First-principles data

## NiScY2 in Pnma
DFT-r2SCAN results
absorption of a small sphere in water (400 to 700 nm): 17 μm²/μm³
absorption of a small sphere in water (700 to 1350 nm): 5.6 μm²/μm³

## CrHf4 in I4/m
DFT-r2SCAN results
lowest optical phonon at the zone centre (negative if imaginary): 36.24 cm⁻¹

## InLaO3 in P63cm
DFT-r2SCAN results
rms displacement along one axis at 298 K (La): 0.072 Å
rms displacement along one axis at 298 K (In): 0.070 Å
rms displacement along one axis at 298 K (O): 0.084 Å

## W2ScAgO8 in C2/c, at T = 600 K
DFT-r2SCAN results
median free path (heat carriers): 8.5 nm
median speed (heat carriers): 2.4 km/s
median lifetime (heat carriers): 3.4 ps

## Zn3Hg2CdS6 in P3m1
TM results
volume: 22.3 Å³/atom

## Rb2KAs in P63/mmc, -0.5% biaxial strain in the (0001) plane
DFT-r2SCAN results
energy relative to the unstrained cell: 0.240 meV/atom
mean in-plane stress, positive in tension: -0.170 GPa

## Ru2HfGa in Fm-3m
DFT-r2SCAN results
electrons per atom (filled shells, Ru 4d): 7.4
band centre from the Fermi level (filled shells, Ru 4d): -1.92 eV
electrons per atom (filled shells, Hf 5d): 2.9
band centre from the Fermi level (filled shells, Hf 5d): -2.49 eV
electrons per atom (filled shells, Ga 4s): 1.1
band centre from the Fermi level (filled shells, Ga 4s): -6.86 eV

## In4BSb2As3 in R3m
DFT-HSE06 results
remark: doubtful: it includes the strain energy of another functional's geometry
formation energy: 0.07 eV/atom